Calculated properties

compound	symmetry	theory	remark	result
MgAg4Zn5	P4/mmm	r2SCAN meta-GGA	-	unit cell volume (10 atoms) 157.9 Å³; volume per atom 15.79 Å³
CaAl$_2$La	#225	r2SCAN+D4	-	unit cell volume 421.7 Å³; number of atoms in the cell 16; volume per atom 26.36 Å³
LiMgTlF$_4$	#107	r2SCAN meta-GGA	-	unit cell volume 214.3 Å³; number of formula units Z 2; volume per atom 15.31 Å³
Cu$_2$In$_4$SbPTe$_4$	#21	HSE06 hybrid DFT	-	unit cell volume (Z = 2) 730.2 Å³
antiperovskite Mn$_4$N	#221	DFT (PBE)	doubtful	unit cell volume 52.44 Å³; number of atoms in the cell 5
Ca$_7$Ni$_4$Sn$_{13}$	#83	DFT (PBE)	-	unit cell volume (24 atoms) 588.0 Å³
CsSiTe3	P-1	DFT-LDA	doubtful: it relaxed to a cell whose proportions differ from the given one's by over 8%	unit cell volume 364.6 Å³; number of formula units Z 2
LiBaScTe$_3$	#63	r2SCAN+rVV10	-	unit cell volume 716.9 Å³; number of formula units Z 4
Zn₂AsBr	R3m	MACE-MPA-0 (machine-learned potential)	-	unit cell volume (hexagonal axes) 335.7 Å³; number of atoms in the cell 12; volume per atom 27.98 Å³
LaI3	P63/m	DFT (PBEsol)	-	unit cell volume 310.1 Å³; number of formula units Z 2
In$_4$AlP$_3$Sb$_2$	#44	DFT (PBEsol)	-	unit cell volume 554.5 Å³; number of atoms in the cell 20
KAc2AlO5	I4/mcm	r2SCAN meta-GGA	-	unit cell volume 576.0 Å³; number of atoms in the cell 36